First-principles data

- Cl1 F1 Mn1 [P3m1]: r2SCAN+rVV10 calculated density 3.61 g/cc, cohesive energy (E_coh) 4.08 eV atom⁻¹
- Mn2 Pt3 [I4/mmm]: DFT (PBE) calculated density 15.63 g/cc, cohesive energy (E_coh) 5.29 eV atom⁻¹, density of states at the Fermi level 0.59 per eV per atom
- SmTaC2 [R-3m]: r2SCAN meta-GGA calculated density 10.72 g/cc, energy relative to competing phases 46 meV atom⁻¹, density of states at the Fermi level 0.17 per eV per atom
- Na2CaMgSb2 [Pmc21]: r2SCAN+rVV10 calculated density 3.56 g/cc, energy relative to competing phases -27 meV atom⁻¹, cohesive energy (E_coh) 2.81 eV atom⁻¹
- As2 Hf1 Mn1 [P3m1]: r2SCAN meta-GGA calculated density 7.22 g/cc, energy relative to competing phases 145 meV atom⁻¹, cohesive energy (E_coh) 4.52 eV atom⁻¹, density of states at the Fermi level 0.04 per eV per atom
- Al2 Li1 Re1 [I4/mmm]: r2SCAN meta-GGA calculated density 7.52 g/cc, cohesive energy (E_coh) 4.25 eV atom⁻¹, density of states at the Fermi level 0.037 per eV per atom
- SrBC2Br [P21]: r2SCAN meta-GGA calculated density 4.03 g/cc, energy relative to competing phases -37 meV atom⁻¹, cohesive energy (E_coh) 5.86 eV atom⁻¹
- Ca1 H6 In1 Ir1 [F4̄3m]: r2SCAN meta-GGA calculated density 5.44 g/cc, energy relative to competing phases 153 meV atom⁻¹, cohesive energy (E_coh) 3.15 eV atom⁻¹
- Ag1 Br2 Li1 [R3̄m]: r2SCAN+rVV10 calculated density 5.16 g/cc, energy relative to competing phases 20 meV atom⁻¹, cohesive energy (E_coh) 3.00 eV atom⁻¹
- CaFe2O4 [P2/m]: r2SCAN meta-GGA calculated density 4.24 g/cc, cohesive energy (E_coh) 5.28 eV atom⁻¹; vs experiment: CaFe2O4 (Pnma): density = 4.68 g/cm³
- Lu1 O6 Ra2 Sb1 [Fm3̄m]: r2SCAN meta-GGA calculated density 9.28 g/cc, energy relative to competing phases -116 meV atom⁻¹, cohesive energy (E_coh) 5.56 eV atom⁻¹
- Bi1 K1 Li2 [R3̄m]: r2SCAN meta-GGA calculated density 3.68 g/cc, cohesive energy (E_coh) 2.17 eV atom⁻¹
- rock-salt CaO [Fm3̄m]: r2SCAN meta-GGA calculated density 3.38 g/cc, energy relative to competing phases -965 meV atom⁻¹, cohesive energy (E_coh) 5.68 eV atom⁻¹; vs experiment: density = 3.32 g/cm³ (293 K, approximate), cohesive energy = 5.5 eV per atom (from formation heats)
- Al2 O6 Te1 [P3̄1m]: r2SCAN+rVV10 calculated density 5.56 g/cc, energy relative to competing phases 85 meV atom⁻¹, cohesive energy (E_coh) 5.38 eV atom⁻¹
- Cl6 Na1 Tc1 [R3̄]: r2SCAN+rVV10 calculated density 2.93 g/cc, cohesive energy (E_coh) 3.14 eV atom⁻¹, density of states at the Fermi level 0.423 per eV per atom
- Pb2MgF6 [Aea2]: DFT (PBE) calculated density 6.82 g/cc, energy relative to competing phases 23 meV atom⁻¹, cohesive energy (E_coh) 4.32 eV atom⁻¹
- Cs1 F6 Pb2 Tl1 [Fm3̄m]: DFT (PBE) calculated density 6.18 g/cc, energy relative to competing phases 41 meV atom⁻¹, cohesive energy (E_coh) 3.83 eV atom⁻¹
- Ba1 In2 La1 [Pmmn]: DFT (PBE) calculated density 5.64 g/cc, energy relative to competing phases 61 meV atom⁻¹, cohesive energy (E_coh) 3.11 eV atom⁻¹, density of states at the Fermi level 1.09 per eV per atom
- Au1 Na1 Se1 [Cmme], spin-paired calculation: r2SCAN+rVV10 calculated density 6.48 g/cc, cohesive energy (E_coh) 3.21 eV atom⁻¹
- As4 Fe1 Pd1 [Fdd2]: r2SCAN+rVV10 calculated density 7.69 g/cc, cohesive energy (E_coh) 3.85 eV atom⁻¹
- Fe1 Te1 Zr1 [F4̄3m]: r2SCAN meta-GGA calculated density 8.21 g/cc, energy relative to competing phases 250 meV atom⁻¹, cohesive energy (E_coh) 4.65 eV atom⁻¹
- BaSrZr2O6 [Fm-3m]: r2SCAN meta-GGA calculated density 5.73 g/cc, energy relative to competing phases 29 meV atom⁻¹, cohesive energy (E_coh) 6.79 eV atom⁻¹
- MgIn2S4 [P3m1]: r2SCAN meta-GGA calculated density 3.74 g/cc; vs experiment: MgIn2S4 (spinel, Fd-3m): density = 4.132 g/cm³ (X-ray density)
- H1 O1 Rb1 [Cmc2₁]: r2SCAN+D3 calculated density 3.70 g/cc, energy relative to competing phases -196 meV atom⁻¹; vs experiment: H1 O1 Rb1 (P21/m): density = 3.203 g/cm³ (284 K)
- Se1 Ta2 [P4/nmm]: r2SCAN+rVV10 calculated density 12.94 g/cc, cohesive energy (E_coh) 7.00 eV atom⁻¹, density of states at the Fermi level 0.62 per eV per atom
- Ge1 Sc1 Y1 [P6̄2m]: r2SCAN meta-GGA calculated density 4.95 g/cc, energy relative to competing phases -33 meV atom⁻¹, cohesive energy (E_coh) 4.86 eV atom⁻¹, density of states at the Fermi level 0.36 per eV per atom
- B2 La2 Rh3 [Cmcm], spin-paired calculation: r2SCAN meta-GGA calculated density 8.33 g/cc, cohesive energy (E_coh) 5.87 eV atom⁻¹, density of states at the Fermi level 0.48 per eV per atom
- CsICl2 [R-3m]: r2SCAN+rVV10 calculated density 4.01 g/cc, cohesive energy (E_coh) 2.60 eV atom⁻¹; vs experiment: density = 3.86 g/cm³
- C1 F1 La1 N2 [Cmcm]: r2SCAN meta-GGA calculated density 4.95 g/cc, energy relative to competing phases -18 meV atom⁻¹, cohesive energy (E_coh) 6.30 eV atom⁻¹
- I1 K1 [P6₃/mmc]: DFT (PBE) calculated density 2.97 g/cc, energy relative to competing phases 19 meV atom⁻¹, cohesive energy (E_coh) 2.57 eV atom⁻¹; vs experiment: I1 K1 (Fm-3m): density = 3.12 g/cm³ (293 to 298 K), cohesive energy = 2.7 eV per atom
- A15 Nb₃Ga: r2SCAN meta-GGA calculated density 8.41 g/cc, energy relative to competing phases 45 meV atom⁻¹, cohesive energy (E_coh) 5.77 eV atom⁻¹, density of states at the Fermi level 1.55 per eV per atom
- TlAsO3 [P-421c], no spin: r2SCAN+rVV10 calculated density 6.54 g/cc, cohesive energy (E_coh) 4.04 eV atom⁻¹